Computed values

DFT (r2SCAN) gives triclinic Pd₆P₅S₇ in P1 a cell volume V (36 atoms) of 689.4 Å³.
DFT (PBE) gives UCu2Ge2 in I4/mmm a cell volume V (Z = 2) of 170.6 Å³.
RPBE predicts that MgZn3HfO6 in R3m has a cell volume V (hexagonal axes) of 414.5 Å³, a number of formula units Z of 3 and a volume per atom of 12.56 Å³.
DFT (r2SCAN) predicts that trigonal CaGe₂S₂ in P3̄m1 has a cell volume V (5 atoms) of 121.8 Å³.
hybrid DFT (HSE06) predicts that monoclinic magnesium niobium oxide (Mg₄Nb₂O₉) in P2₁/c has a cell volume V of 629.4 Å³ and a number of formula units Z of 4.
PBE+D3(BJ) gives 2H-SnS₂ in P3̄m1 a cell volume V (3 atoms) of 67.28 Å³.
PET-OMat-S (machine-learned potential) gives tetragonal Al-Mo-W-Co compound Al₆MoWCo₄ in I4/mmm a cell volume V of 308.3 Å³, a number of formula units Z of 2 and a volume per atom of 12.84 Å³.
DFT (r2SCAN) predicts that Nb3MoCo8Al4 in Pm-3m has a cell volume V of 207.2 Å³ and a number of formula units Z of 1.
BLYP gives rhombohedral sodium tantalum oxide (NaTaO₃) in R3c a cell volume V (hexagonal axes, Z = 6) of 375.8 Å³.
DFT (PBE) gives cubic iron cobalt sulfide (FeCo₈S₈) in Fm3̄m a cell volume V (Z = 4) of 929.1 Å³.
r2SCAN+rVV10 predicts that Cs2HgSn in Cmcm has a cell volume V (16 atoms) of 713.8 Å³.
vdW-DF-C09 gives tetragonal LuAsS₄ in I4₁/amd a cell volume V (Z = 4) of 566.8 Å³.